Simulation summary

According to r2SCAN with spin–orbit coupling, K3Se2S in P-62m has a valence-band spin splitting of 0.00 meV and a conduction-band spin splitting Δc of 0.00 meV. According to r2SCAN+U, Ba3MgW2O9 in C2 has an energy above the convex hull of 43 meV per atom and a density of 7.76 g/cm3. At the r²SCAN level, the (0 0 1) face of samsonite (Ag4MnSb2S6) (terminated by S over Sb) shows a sphere-integrated magnetisation of the outermost manganese atoms of 4.24 μ_B. According to r2SCAN+U+rVV10 shifted to the HSE06 gap, NiH2P2O6·6H2O in P21/c has a n∞ of 1.55, an optical dielectric constant of 2.40, an optical constant n at 589 nm of 1.56, a birefringence in the long-wavelength limit of 0.009, a birefringence value (Δn) at λ = 589 nm of 0.008 and an Abbe coefficient of 69. According to r2SCAN with spin–orbit coupling, MgMnRh4Ga2 in P4/mmm has a magnetocrystalline anisotropy constant of 0.35 MJ/m³ and a MAE of 0.24 meV per magnetic atom. According to r2SCAN+rVV10 shifted to the HSE06 gap, FrRb2At3 in P-3m1 has an ordinary index no at 589 nm (E ⊥ c) of 1.84 and a refractive index n in the crystallographic c direction at λ = 589 nm of 1.85. According to r²SCAN, the Ti-Mn-Fe compound Ti4MnFe in P4/mmm has a resistivity–mean free path product along the worst axis of 34.7 ×10⁻¹⁶ Ω m² and a degree of transport spin polarisation of 32 %. At the r2SCAN with HSE06 band edges level, Se incorporated on the As sublattice (Se_As) in Ta4Co5As5 (tantalum cobalt arsenide) in I-4 (2c position, (x, y, z) = (0, 0.5, 0.25), growth chemical potentials minimizing the defect's E_form) shows an E_form (EF at midgap) of 0.43 eV. At the r2SCAN+rVV10 level, AgCuCdSnSe4 in I-4 shows an EFG Vzz (Cd) of -4.42 ×10²¹ V/m², an asymmetry parameter η of the Cd EFG tensor of 0.00, an EFG Vzz (Sn) of 1.47 ×10²¹ V/m², an asymmetry parameter η of the Sn EFG tensor of 0.00, an EFG Vzz (Se) of 25.7 ×10²¹ V/m² and an asymmetry parameter η of the Se EFG tensor of 0.33. According to r2SCAN+U, vanadium(III) fluoride in P21/c has a mh* along b of 5.8 mₑ, a hole effective mass at 19° from the a axis of 8.4 mₑ and a hole effective mass mh* at 19° from the (001) normal of 26 mₑ. According to DD-r2SCANH with spin-orbit coupling, Rb2ZnGeTe4 in I-42m has a calculated E_gap of 1.24 eV. According to r²SCAN, AmCu2 in P6/mmm has an intraband plasma frequency of 3.40 eV, a Fermi-surface rms average of vF of 3.85 ×10⁵ m/s, a λ × ρ0 of 17.4 ×10⁻¹⁶ Ω m², a smallest intraband plasma frequency of 2.68 eV, a largest principal plasma frequency of 3.71 eV and a resistivity × MFP along the best axis of 15.0 ×10⁻¹⁶ Ω m². According to r2SCAN+U, Ca4FeAl5Si6O24(OH)2 in Pm has a density of 3.41 g/cm3 and an energy above the lowest-energy combination of other phases of 2 meV per atom. According to r2SCAN+U, MgNiF5 (magnesium nickel fluoride) in P21/c has a root-mean-square displacement of magnesium atoms along a at 298 K of 0.081 angstrom, a square root of the b-axis mean-square displacement of Mg at 298 K of 0.079 angstrom, a u_rms,∥c(Mg, 298 K) of 0.099 angstrom, a root-mean-square displacement of nickel atoms along a at 298 K of 0.069 angstrom, a square root of the b-axis mean-square displacement of Ni at 298 K of 0.066 angstrom and a u_rms,∥c(Ni, 298 K) of 0.073 angstrom. According to r2SCAN+U, SrFe2(SO3)4 in P2/m has a centroid of the Sr-projected phonon DOS of 117 cm⁻¹, a centroid of the Fe-projected phonon DOS of 238 cm⁻¹, a centroid of the S-projected phonon DOS of 498 cm⁻¹ and a centroid of the O-projected phonon DOS of 451 cm⁻¹. According to r²SCAN, VPt5P (vanadium platinum phosphide) in P4/mmm has a magnetisation μ0M of 0.23 T and a Fermi-level spin polarization of 73 %. At the r2SCAN+rVV10 with HSE06 band edges level, R-3m SmSI(0001) on Fm-3m MgSe(100) (remark: 4f levels left out) shows a valence band step from MgSe to SmSI of -1.46 eV and a conduction band step from MgSe to SmSI of -0.82 eV. According to HSE06, Ca2LaInTe4 in P2/m has a calculated E_gap of 0.25 eV. At the r2SCAN with HSE06 band edges level, a missing Hf atom (v_Hf) in ordered Hf0.5Zr0.5O2 in P-4m2 (at the allowed chemical potentials that minimize its formation energy) shows an E_form (EF at midgap) of 0.88 eV. At the r2SCAN with HSE06 band edges level, an interstitial H atom (H_i) in NaZnP (sodium zinc phosphide) in P4/nmm (at the allowed chemical potentials that minimize its formation energy) shows an E_form (EF at midgap) of 1.91 eV. At the r²SCAN level, the Mo-Ni-Ir compound MoNi2Ir in Pnma shows a Bader partial charge averaged over Mo sites of 0.99 e, a Bader partial charge averaged over Ni sites of -0.09 e and a Bader partial charge averaged over Ir sites of -0.81 e. In the lab, Ag3CuS2 (I41/amd) shows an optical gap of 1.05 eV (jalpaite, I41/amd, optical reflectance). According to PBEsol-1/2, jalpaite Ag3CuS2 (using the r²SCAN-relaxed structure) has a calculated E_gap of 1.17 eV. At the r²SCAN level, the Y-Pt-Zn compound YPtZn11 in C2/m shows a wavelength of the reflectance dip of 480 nm and a dip reflectance of 55 %. According to HSE06 with spin–orbit coupling, free holes in Ca2ZrSnO6 (calcium zirconium tin oxide) in R3 (remark: The holes are so heavy that they may hop rather than move in bands, which the calculation assumes) has a 600 K Seebeck coefficient when doped to 1e+18 carriers per cubic centimeter of 881 uV/K, a 600 K Seebeck coefficient when doped to 1e+19 carriers per cubic centimeter of 683 uV/K, a 600 K Seebeck coefficient when doped to 1e+20 carriers per cubic centimeter of 485 uV/K and a 600 K Seebeck coefficient when doped to 1e+21 carriers per cubic centimeter of 287 uV/K.